MnTi2S4 (R3m) was studied in r2SCAN, where its net magnetization equals 0.0 μ_B/atom.
Within PBEsol, monoclinic La<sub>7</sub>YO<sub>12</sub> (Pm) (+1.6% (001) biaxial strain) is found to have a strain energy per atom of 4.731 meV atom⁻¹ and an avg. in-plane stress (+ = tension) of 3.203 GPa.
Within r2SCAN, TmCuW2O8 (P2/c) is found to have a phonon cutoff frequency of 886 cm⁻¹, a frequency of the uppermost LO branch as q → 0 of 886 cm⁻¹, an average phonon frequency of 361 cm⁻¹, a Debye temperature from the mean lattice vibrational frequency of 692 K, a width of the widest forbidden frequency range between phonon bands of 9 cm⁻¹ and a ZPE of 67.1 meV atom⁻¹.
monoclinic Cs<sub>6</sub>Dy<sub>21</sub>S<sub>34</sub>Cl (C2/m) was studied in r²SCAN+rVV10 (remark: 4f levels left out), where its distance to the convex hull equals 0.0 meV atom⁻¹ and its theoretical density equals 5.23 g/cc.
In experiments on CaAl2 (Fd-3m), the bulk modulus is 47 GPa. MgCu2-type CaAl<sub>2</sub> was studied in vdW-DF2, where its B<sub>0</sub> equals 50 GPa.
orthorhombic Ba<sub>2</sub>MnPuS<sub>5</sub> (Cmc2<sub>1</sub>) was studied in HSE06, where its calculated electronic band gap equals 1.3 eV.
trigonal AgMoSbO<sub>6</sub> (P-31c) was studied in r2SCAN, where its m<sub>e</sub>* (∥ ab) equals 0.54 m_e and its electron effective mass along the c axis equals 6.8 m_e.
Within r2SCAN, monoclinic LaHfCoSi (P2<sub>1</sub>/m) is found to have a largest site-resolved magnetic moment of 0.87 Bohr magnetons, a saturation magnetic polarisation J<sub>s</sub> of 0.13 T, a spin polarization ratio at the Fermi energy (absolute value) of 15 % and a ferromagnetic stabilization energy relative to the lowest competing magnetic order of 10 meV per magnetic atom.
Within r2SCAN, CaY3Se4 (I4/mmm) is found to have a B<sub>0</sub> of 76 GPa.
Within r2SCAN, triclinic GaSc<sub>3</sub>AlN<sub>5</sub> (P1) (remark: doubtful) is found to have a hole effective mass (harmonic mean over directions) of 3.263 m_e.
Within r²SCAN+U, CuCo2(AsO4)2 (P-1) is found to have a shear modulus μ of 38.0 GPa, a Young's modulus E of 98.6 GPa, a Poisson coefficient of 0.30, a theoretical density of 4.87 g/cc, a K of 70.7 GPa and a universal elastic anisotropy index of 1.5.
Within PBEsol, ScBiO4 (Cmmm) is found to have a volume of 13 Å³/atom.